formula & symmetry & theory & remark & result \\
\hline
tetragonal Nb2NiSi2 & P4/mbm & r²SCAN+rVV10 & - & unit cell volume 142.3 Å³; number of formula units Z 2 \\
YAgIn & I4mm & PET-OMat-S (machine-learned potential) & - & cell volume (Z = 2) 142.3 Å³; volume per atom 23.71 Å³ \\
BaSr2V3O9 & P-3m1 & DFT-r2SCAN & doubtful: the cells may be in different spin or electronic states, so their differences needn't come from the stated change & unit-cell volume (15 atoms) 172.7 Å³ \\
Rb2Cu2NiCl6 & P-1 & r²SCAN+U+rVV10 & - & volume of the conventional unit cell (Z = 1) 264.8 Å³; volume per atom 24.07 Å³ \\
tetragonal Ba2HfNbO6 & P4/mmm & MACE-MPA-0 (machine-learned potential) & - & conventional cell volume 146.3 Å³; number of atoms in the cell 10 \\
YRhBi & F-43m & DFT-r2SCAN & - & volume of the conventional unit cell (Z = 4) 291.5 Å³ \\
hexagonal Zr36BeAl17C18 & P-6m2 & DFT-r2SCAN & - & unit cell volume 1249 Å³; number of atoms in the cell 72; volume per atom 17.35 Å³ \\
Mg3ZrO5 & Pc & DFT-r2SCAN & - & unit cell volume 756.0 Å³; number of formula units Z 8; volume per atom 10.50 Å³ \\
rhombohedral Al2In3P4Sb & R3m & r²SCAN+SOC & - & cell volume (hexagonal axes) 755.5 Å³; number of atoms in the cell 30 \\
La2NiZn & Fm-3m & BLYP & - & conventional cell volume 418.5 Å³; number of formula units Z 4 \\
Bi3O3(OH)F2 & P1 & DFT-r2SCAN & - & unit cell volume 153.9 Å³; number of atoms in the cell 10; volume per atom 15.39 Å³ \\
tetragonal YTiS & P4/nmm & DFT-PBEsol & - & unit-cell volume (6 atoms) 119.5 Å³; volume per atom 19.92 Å³ \\
orthorhombic MgMnGeTe3 & Pmn21 & r²SCAN+rVV10 & - & unit cell volume 331.2 Å³; number of atoms in the cell 12; volume per atom 27.60 Å³ \\
rhombohedral RbGeI3 & R3m & DFT (LDA) & - & unit cell volume (hexagonal axes, Z = 3) 578.7 Å³ \\
monoclinic InGa3Al2P6 & Cm & DFT-r2SCAN & - & conventional cell volume (24 atoms) 507.9 Å³ \\
SnMoS2Se2 & P3m1 & optB88-vdW & - & unit-cell volume (Z = 1) 133.6 Å³; volume per atom 22.27 Å³ \\
Th3MnSi5 & Imma & DFT-r2SCAN & - & unit cell volume 742.0 Å³; number of formula units Z 4; volume per atom 20.61 Å³ \\
monoclinic Ge2STe & Cm & DFT (LDA) & - & volume of the conventional unit cell (8 atoms) 179.6 Å³; volume per atom 22.45 Å³ \\
tetragonal V4MnIr5 & P4/mmm & DFT-PBEsol & - & unit cell volume (10 atoms) 132.6 Å³; volume per atom 13.26 Å³ \\
hexagonal NiAu2Sn2 & P-6m2 & DFT-PBEsol & - & conventional cell volume (Z = 1) 94.11 Å³ \\
trigonal GeGaSbSe & P3m1 & rVV10 & - & conventional cell volume (Z = 1) 112.6 Å³ \\
LiAgGa2O4 & P-3m1 & DFT-r2SCAN & - & unit cell volume (8 atoms) 82.80 Å³ \\
V6RhNi & Pm-3 & MS-B86bl & - & unit cell volume 104.1 Å³; number of atoms in the cell 8 \\
galena (PbS) & Fm-3m & DFT (LDA) & - & cell volume V (Z = 4) 200.6 Å³ \\